DFT results

We ran PBE on lithium hexafluorophosphate (LiPF<sub>6</sub>) (#148) and found that its net moment is 0.00 μB/formula unit.
When Mg3MnO4 (R-3m) is calculated with HSE06, the net moment is 0.00 μB/formula unit.
When PtPdFe (#44) is calculated with PBE, the net moment is 3.65 μB/formula unit.
We ran r2SCAN on Ti<sub>2</sub>NiFeO<sub>6</sub> (#146) (remark: another spin order may be lower) and found that its net moment is 6.0 μB/formula unit.
We ran PBE on VCaF<sub>5</sub> (#15) and found that its net moment is 0.00 μB/formula unit.
When CoLu<sub>3</sub>C<sub>4</sub> (#71) is calculated with r2SCAN, the net moment is 0.00 μB/formula unit.
We ran r2SCAN+rVV10 on rubidium tetrafluoroborate (RbBF<sub>4</sub>) (#121) and found that its net moment is 0.00 μB/formula unit.
We ran PBEsol on antiperovskite Ca<sub>3</sub>GeN and found that its net moment is 0.00 μB/formula unit.
We ran r2SCAN on Ni3Ga2Se2 (R-3m) (remark: the magnetic order is undecided) and found that its net moment is 0.00 μB/formula unit.
We ran r2SCAN on Ti<sub>2</sub>SiC MAX phase and found that its net moment is 0.00 μB/formula unit.
When Al2S3 (Cc) is calculated with r2SCAN+rVV10, the net moment is 0.00 μB/formula unit.
We ran r2SCAN+rVV10 on SnCs<sub>2</sub>GeS<sub>4</sub> (#2) and found that its net moment is 0.00 μB/formula unit.